HSE06 with spin–orbit coupling predicts that p-type carriers in Al7S10 (R32) has a Seebeck coefficient at 900 K and a carrier concentration of 1e+18 cm⁻³ of 771 uV/K, a Seebeck coefficient at 900 K and a carrier concentration of 1e+19 cm⁻³ of 573 uV/K, a Seebeck coefficient at 900 K and a carrier concentration of 1e+20 cm⁻³ of 374 uV/K and a Seebeck coefficient at 900 K and a carrier concentration of 1e+21 cm⁻³ of 175 uV/K.

r2SCAN with spin–orbit coupling predicts that n-type carriers in BaLa2MgO5 (Immm) has a Seebeck coefficient at 900 K and a carrier concentration of 1e+18 cm⁻³ of -656 uV/K, a Seebeck coefficient at 900 K and a carrier concentration of 1e+19 cm⁻³ of -458 uV/K, a Seebeck coefficient at 900 K and a carrier concentration of 1e+20 cm⁻³ of -266 uV/K and a Seebeck coefficient at 900 K and a carrier concentration of 1e+21 cm⁻³ of -107 uV/K.